Simulation summary

According to PBE+U, Li2Ni2SbO6 (C2221) has a unit cell volume (44 atoms) of 473.0 Å³.